{"compound": "BeHI", "space_group": "Cmc21", "method": "r²SCAN+rVV10", "E_hull [meV/atom]": 0.0, "cohesive energy per atom [eV/atom]": 2.94, "mass per unit volume [g/cm³]": 3.80, "SOC-corrected formation energy [eV/atom]": -0.375}
{"compound": "InCrO4", "space_group": "Cmcm", "method": "HSE06", "magnitude of the largest Cr magnetic moment within atomic spheres [Bohr magnetons]": 0.79}
{"compound": "Si2Te3S", "space_group": "Cm", "method": "r2SCAN", "remark": "signs depend on the cell's orientation", "second harmonic generation (SHG) coefficient d11 [pm/V]": -15.8, "second harmonic generation (SHG) coefficient d33 [pm/V]": 6.89, "second harmonic generation (SHG) coefficient d32 [pm/V]": 6.52, "second harmonic generation (SHG) coefficient d12 [pm/V]": 5.66, "second harmonic generation (SHG) coefficient d13 [pm/V]": -5.19, "second harmonic generation (SHG) coefficient d31 [pm/V]": 0.24}
{"compound": "orthorhombic CuGeO3", "space_group": "Pmma", "method": "r²SCAN+D3(BJ)", "remark": "not the ground state; doubtful", "lowest zone-center optical phonon frequency (negative if imaginary) [cm⁻¹]": 54.98}